Simulation summary

Formula, Symmetry, Functional, α_e, Electron polaron stabilization energy [meV], m*_pol (electron) [m0], Hole Fröhlich coupling constant, Polaron binding energy for holes [meV], Polaronic hole mass [m0]
Pt4TiHf2Sb4, "I-42m, tetragonal", r2SCAN, 0.138, 3.3, 0.36, 0.171, 4.0, 0.48